Calculated properties

| formula | space group | system | method | remark | result |
|---|---|---|---|---|---|
| GaRuSbO$_6$ | P4$_2$nm | evaluated at temperature T = 600 K | r2SCAN | - | third-order force as a percentage of the second-order force for classical thermal displacements 17; 4ph percentage of the scattering rate of heat-carrying modes 7; off-diagonal contribution to lattice thermal conductivity in percent 6 |
| ordered ZrSe$_{0.5}$S$_{1.5}$ | C2/m | Se self-interstitial, under the most favorable growth conditions for the defect | r²SCAN+rVV10 with HSE06 band edges | further charges may be stable | formation energy in the 0 charge state with the Fermi level at the valence band maximum 1.46 eV; formation energy in the -1 charge state with the Fermi level at the valence band maximum 2.97 eV; formation energy in the -2 charge state with the Fermi level at the valence band maximum 3.74 eV |